First-principles data

We ran DFT (r2SCAN) on monoclinic CoPdZr₂ [C2/m] and found that its product of resistivity and electron mean free path along the least favourable axis is 31.8 ×10⁻¹⁶ Ω m².

When orthorhombic GaMnSe₅Sr₂ [Cmc2₁] is calculated with r²SCAN+rVV10, the product of resistivity and electron mean free path along the least favourable axis is 91.1 ×10⁻¹⁶ Ω m² and the current spin polarisation P is 100 %.

When trigonal Co₃La₁₄Pt₆ [P3m1] is calculated with DFT (r2SCAN), the product of resistivity and electron mean free path along the least favourable axis is 37.7 ×10⁻¹⁶ Ω m².

When hexagonal AlNbTi [P6₃/mmc] is calculated with DFT (r2SCAN), the product of resistivity and electron mean free path along the least favourable axis is 26.5 ×10⁻¹⁶ Ω m².

When tetragonal Ag₂AuSe₄Si [I4̄2m] is calculated with r²SCAN+rVV10, the product of resistivity and electron mean free path along the least favourable axis is 43.2 ×10⁻¹⁶ Ω m².

When tetragonal IrMgSc [I4mm] is calculated with DFT (r2SCAN), the product of resistivity and electron mean free path along the least favourable axis is 348 ×10⁻¹⁶ Ω m².

When tetragonal MoRh [P4/mmm] is calculated with DFT (r2SCAN), the product of resistivity and electron mean free path along the least favourable axis is 7.83 ×10⁻¹⁶ Ω m².

When orthorhombic B₃Nb₂ [Cmcm] is calculated with DFT (r2SCAN), the product of resistivity and electron mean free path along the least favourable axis is 14.8 ×10⁻¹⁶ Ω m².

We ran r²SCAN+U on rhombohedral Eu₂Mo₂O₇ [R3̄m] and found that its product of resistivity and electron mean free path along the least favourable axis is 146 ×10⁻¹⁶ Ω m² and its current spin polarisation P is 100 %.

When orthorhombic Ir₃Rh₃Zr₂ [Pmmm] is calculated with DFT (r2SCAN), the product of resistivity and electron mean free path along the least favourable axis is 10.3 ×10⁻¹⁶ Ω m².

When orthorhombic Bi₅Pd₃Sr₂ [Cmc2₁] is calculated with r²SCAN+rVV10, the product of resistivity and electron mean free path along the least favourable axis is 68.7 ×10⁻¹⁶ Ω m².

When RuGa [C2/m] is calculated with DFT (r2SCAN), the product of resistivity and electron mean free path along the least favourable axis is 26.2 ×10⁻¹⁶ Ω m².

We ran DFT (r2SCAN) on rhombohedral CN₃O₄Sc₈ [R3̄m] and found that its product of resistivity and electron mean free path along the least favourable axis is 13.9 ×10⁻¹⁶ Ω m².

When monoclinic Hf₆NSc [C2/c] is calculated with DFT (r2SCAN), the product of resistivity and electron mean free path along the least favourable axis is 37.7 ×10⁻¹⁶ Ω m².

We ran DFT (r2SCAN) on monoclinic Cu₃O₄ [P2₁/c] and found that its product of resistivity and electron mean free path along the least favourable axis is 40.1 ×10⁻¹⁶ Ω m² and its current spin polarisation P is 9 %.

When TbPdGe2 [Immm] is calculated with DFT (r2SCAN), the product of resistivity and electron mean free path along the least favourable axis is 39.1 ×10⁻¹⁶ Ω m².